Y2ZnGa (space group Amm2, No. 38) by PET-MAD-S 1.6 (machine-learned potential) -> energy of formation -0.57 eV per atom
Ga6AlAsSb6 (space group Imm2, No. 44) by PET-OMAD-S (machine-learned potential) -> energy of formation -0.15 eV per atom
V5Si4 (space group P41212, No. 92) by r²SCAN -> energy of formation -0.51 eV per atom
UTaB4 (space group P6/mmm, No. 191) by r²SCAN -> energy of formation -0.78 eV per atom
Sc2Ti4C3 (space group C2/m, No. 12) by optPBE-vdW -> energy of formation -0.63 eV per atom
Sr2In2Bi3 (space group C2/m, No. 12) by r2SCAN+rVV10 -> energy of formation -0.60 eV per atom
Hf2AlN MAX phase by GGA-PBEsol -> energy of formation -1.16 eV per atom
Ba2SrScTi2O9 (space group P-3m1, No. 164) by LDA -> energy of formation -3.42 eV per atom
NbO2 (niobium dioxide) (space group I41/amd, No. 141) by GGA-PBEsol -> energy of formation -2.60 eV per atom [measured: NbO2 (I41/a): formation enthalpy = -796.2 kJ/mol (298 K)]
Ir3PdGe4 (space group Pm, No. 6) by r²SCAN -> energy of formation -0.39 eV per atom
Au4Zn2In (space group R-3m, No. 166) by r²SCAN -> energy of formation -0.15 eV per atom
CdMg3ZnS2Te3 (space group Cm) by r2SCAN+rVV10 -> energy of formation -0.98 eV per atom